{"formula": "HfAu", "sg": "P4/nmm", "xc": "LDA", "density of states within about 0.2 eV of the Fermi level [states/eV per atom]": 0.499, "mean Fermi velocity [10⁵ m/s]": 5.094}
{"formula": "Cs2KF3", "sg": "Immm", "xc": "r2SCAN", "energy above hull [meV/atom]": 24, "cohesive energy [eV/atom]": 3.66, "density [g/cm³]": 4.11}
{"formula": "CuTa2Se6", "sg": "C2/m", "xc": "r2SCAN+rVV10", "mean interband ε2 from 800 to 2500 nm": 10}
{"formula": "NiBiTe", "sg": "P3m1", "xc": "r2SCAN", "lattice constant a [Å]": 3.936, "lattice constant c [Å]": 5.420, "density [g/cm³]": 9.028, "mean distance to the nearest neighbour [Å]": 2.585, "shortest distance between two atoms [Å]": 2.542}
{"formula": "Mg2Pt3Al2", "sg": "R-3m", "xc": "r2SCAN", "permittivity at 633 nm (ε1)": -5.2, "permittivity at 633 nm (ε2)": 25}
{"formula": "Ba2Pt3O8", "sg": "C2/m", "xc": "r2SCAN", "bulk modulus [GPa]": 116}
{"formula": "ordered Mg0.5Zn0.5O", "sg": "Pmc2_1", "xc": "r2SCAN", "rms displacement along one axis at 0 K (Mg) [Å]": 0.050, "rms displacement along one axis at 0 K (Zn) [Å]": 0.042, "rms displacement along one axis at 0 K (O) [Å]": 0.054}
{"formula": "Bi2ZnCrO6", "sg": "P1", "xc": "r2SCAN+U", "site moments (Cr) [μB]": 1.65}
{"formula": "CaMg3(CO3)4", "sg": "R32", "case": "(11-23) surface, ending in O over 2 O and C, from the bulk band edges", "xc": "HSE06", "surface ionization energy [eV]": 7.80}
{"formula": "amorphous Sn59Zn41 oxide", "xc": "r2SCAN+rVV10", "remark": "a learned potential made the glass; this method failed its lab check; its conductivities tend to be low", "Allen-Feldman thermal conductivity (100 K) [W/(m K)]": 0.450, "Allen-Feldman thermal conductivity (150 K) [W/(m K)]": 0.596, "Allen-Feldman thermal conductivity (200 K) [W/(m K)]": 0.698, "Allen-Feldman thermal conductivity (250 K) [W/(m K)]": 0.769, "Allen-Feldman thermal conductivity (400 K) [W/(m K)]": 0.879, "Allen-Feldman thermal conductivity (500 K) [W/(m K)]": 0.912}
{"formula": "AgCuSc2Se4", "sg": "I-42m", "xc": "HSE06", "calculated band gap [eV]": 2.38}
{"formula": "Hf2WB6", "sg": "P6/mmm", "xc": "r2SCAN", "mean Bader basin volume (Hf) [Å³]": 11.1, "mean Bader basin volume (W) [Å³]": 13.2, "mean Bader basin volume (B) [Å³]": 8.3}